First-principles data

1. vacancy-ordered double perovskite cesium hexabromoplatinate(IV): r²SCAN net spin moment 0.00 μ_B/atom
2. NaRuGe (space group I-42m): r²SCAN net spin moment 0.00 μ_B/atom